First-principles data

| crystal | symmetry | functional | result |
|---|---|---|---|
| Sc5MgRu4 | P4/mmm | r²SCAN | elastic constant C11 224 GPa; elastic constant C12 62.7 GPa; elastic constant C13 60.5 GPa; elastic constant C33 124 GPa; elastic constant C44 41.4 GPa; elastic constant C66 36.8 GPa |
| Ca2ZnAsN | P21/m | r²SCAN | elastic constant C44 36.8 GPa; elastic constant C55 34.0 GPa; elastic constant C66 49.4 GPa; elastic constant C15 6.9 GPa; elastic constant C25 4.8 GPa; elastic constant C35 7.0 GPa |
| BaLaMnNbO₆ | No. 1 | r2SCAN+U | elastic constant C11 247 GPa; elastic constant C12 105 GPa; elastic constant C13 93.4 GPa; elastic constant C22 221 GPa; elastic constant C23 90.0 GPa; elastic constant C33 216 GPa |
| CaMn₃O₆ | No. 14 | r2SCAN+U | elastic constant C44 60.3 GPa; elastic constant C55 63.7 GPa; elastic constant C66 68.5 GPa; elastic constant C15 -2.6 GPa; elastic constant C25 -3.0 GPa; elastic constant C35 1.9 GPa |